DFT results

At the r²SCAN+rVV10 level, LaAc<sub>5</sub>P<sub>6</sub> (space group C2/m, #12) shows a m<sub>e</sub>* (4° from [10−1]) of 0.19 m_e and an electron mass transverse to that direction of 0.18 m_e.

At the r²SCAN+U level, Rb<sub>3</sub>PbMn<sub>2</sub>F<sub>9</sub> (space group P-3m1, #164) shows an electron mass m* in the basal (ab) plane of 2.0 m_e and an electron effective mass along c of 2.1 m_e.